Calculated properties

r²SCAN+rVV10 predicts that cuprite Cu2O(110)/stannite Cu2CdSnTe4(001) has a shortest distance across of 1.95 Å.
DD-RSH-CAM predicts that an oxygen-site vacancy (VO) in Sm2O2CN2 (space group P-3m1) (remark: further charges may be stable; 4f levels left out) has a transition level above valence band (+2/+1) of 3.25 eV, a transition level below conduction band (+2/+1) of 2.85 eV, a transition level above valence band (+1/0) of 4.19 eV, a transition level below conduction band (+1/0) of 1.90 eV, a transition level above valence band (0/-1) of 5.28 eV and a transition level below conduction band (0/-1) of 0.82 eV.
DFT-r2SCAN predicts that Ga2Co3Mo (space group P4/mmm) has a nearest neighbours (Co–Ga) of 2.47 Å and a nearest neighbours (Mo–Co) of 2.61 Å.
r²SCAN+U predicts that MnMg3O4 (space group I4/mmm) has an elastic constant (C11) of 279 GPa, an elastic constant (C12) of 105 GPa, an elastic constant (C13) of 104 GPa, an elastic constant (C33) of 281 GPa, an elastic constant (C44) of 130 GPa and an elastic constant (C66) of 130 GPa.
DFT-r2SCAN gives MnMo8 (space group I4/mmm) a shear modulus of 110 GPa, a Young's modulus of 286 GPa, a Poisson ratio of 0.30, a density of 9.84 g/cm³, a hydrostatic bulk modulus of 239 GPa and a universal anisotropy index of 0.15.
DFT-r2SCAN predicts that V3W3Si2 (space group R32) has a states at the Fermi level per eV per atom of its element (V 3d) of 0.58, a states at the Fermi level per eV per atom of its element (W 5d) of 0.31 and a states at the Fermi level per eV per atom of its element (Si 3p) of 0.062.
DFT-r2SCAN gives RhLaGe2 (space group Cmcm) a formation energy of -0.94 eV per atom.
r²SCAN + SOC predicts that Mo3Bi2O12 (space group C2/c) has a valence spin splitting of 0.00 meV, a valence spin splitting coefficient α of 0.00 eV Å, a conduction spin splitting of 0.00 meV and a conduction spin splitting coefficient α of 0.00 eV Å.
DFT-r2SCAN predicts that 119Sn Mössbauer spectroscopy of Sn2RuCoLa6 (space group I4/mmm) has an isomer shift against CaSnO3 or SnO2 (Sn) of 1.82 mm/s, a quadrupole splitting (Sn) of 0.05 mm/s, a field gradient Vzz (Sn) of -0.62 ×10²¹ V/m² and a field gradient's asymmetry (Sn) of 0.00.
DFT-r2SCAN predicts that GaZn2EuSi (space group I4mm) has a volume of 18.6 Å³ per atom.
r²SCAN+rVV10 gives C10H13ClN2O4 (space group P2_1) a hole mass (along b) of 3.3 m_e and a hole mass (along a) of 9.2 m_e.
r²SCAN+U predicts that Cr2YCaO8 (space group F222) has a magnetic moment of 0.08 μB per atom.
DFT-HSE06 predicts that ReHf2S3Te3 (space group P3m1) has a density of states within about 0.2 eV of the Fermi level of 0.314 states/eV per atom.
HSE06 + SOC predicts that GaAs0.9375Sb0.0625/Al0.4375Ga0.5625As on GaAs(110) has an electron barrier from the first layer into the second of 0.410 eV, a hole barrier from the first layer into the second of 0.365 eV, a calculated first layer's gap of 1.146 eV and a calculated second layer's gap of 1.921 eV.
DFT-r2SCAN predicts that InPd14Sb (space group P4/mmm) has a states at the Fermi level per eV per atom of its element (Pd 4d) of 0.89, a states at the Fermi level per eV per atom of its element (In 5s) of 0.046, a states at the Fermi level per eV per atom of its element (In 5p) of 0.18, a states at the Fermi level per eV per atom of its element (Sb 5s) of 0.12 and a states at the Fermi level per eV per atom of its element (Sb 5p) of 0.31.
DFT-PBEsol predicts that AgHg2GaTe4 (space group I-42m) (-2.25% biaxial strain in the (001) plane, other dimensions held) has an energy relative to the unstrained cell of 10.66 meV/atom and a mean in-plane stress, positive in tension of -2.453 GPa.